Calculated properties

HSE predicts that interstitial Ru in rhombohedral YOF (space group R-3m) has a full width at half maximum of the emission band at 300 K for hole capture at charge +1 of 0.77 eV.
r²SCAN with HSE06 band edges predicts that a Si-on-Zn antisite defect in ordered ZnSiSb₀.₅As₁.₅ (space group C2, monoclinic) (remark: further charges may be stable) has a full width at half maximum of the emission band at 300 K for hole capture at charge +1 of 0.29 eV.
r²SCAN+rVV10 with HSE06 band edges predicts that an As substitutional on Ge in PdGeO₄ (space group C2/m, monoclinic) (remark: further charges may be stable) has a full width at half maximum of the emission band at 300 K for hole capture at charge 0 of 0.52 eV.
r²SCAN with HSE06 band edges predicts that a Br substitutional on Se in marcasite-type iron diselenide (space group Pnnm, orthorhombic) has a full width at half maximum of the emission band at 300 K for hole capture at charge 0 of 0.21 eV.